Simulation summary

[r2SCAN+D4] Hf3Se2 (I4/mmm): cell volume (Z = 2) = 214.7 Å³
[r2SCAN] W3B8 (Fmmm): cell volume = 397.3 Å³, number of atoms in the cell = 44
[MACE-MPA-0 (machine-learned potential)] RuCrMo2N4 (P-3m1): cell volume = 76.36 Å³, number of atoms in the cell = 8
[SevenNet-l3i5 (machine-learned potential)] NbTiBa2O6 (P4/mmm): cell volume = 137.8 Å³, number of atoms in the cell = 10
[HSE06] lutetium tantalate (LuTaO4) (I4_1/a): cell volume = 286.1 Å³, number of formula units Z = 4, volume per atom = 11.92 Å³
[r2SCAN+rVV10] In3Si2H2S3 (P2_1/m): cell volume = 903.6 Å³, number of atoms in the cell = 40
[r2SCAN] Au2PtMg5 (Pbam): cell volume = 286.4 Å³, number of atoms in the cell = 16
[rigid-ion Morse (force field)] TiLi8O6 (R-3): cell volume (hexagonal axes) = 384.7 Å³, number of atoms in the cell = 45
[PBEsol] PbSn2Nb2TiZr3 (Amm2): cell volume (Z = 2) = 374.8 Å³, volume per atom = 20.82 Å³
[r2SCAN] Ag3PtPd4 (Pm): cell volume = 125.8 Å³, number of atoms in the cell = 8
[PBEsol] TiSiO4 (P2/c): cell volume (Z = 2) = 119.0 Å³, volume per atom = 9.918 Å³
[r2SCAN] Ni2Ta2GeSi (Pmc2_1): cell volume = 163.3 Å³, number of formula units Z = 2